DFT results

Task: estimate the r2SCAN+rVV10 result for YTe3 in #63.
Answer: NN Te–Te separation 3.05 Å and distance between the nearest yttrium and tellurium atoms 3.19 Å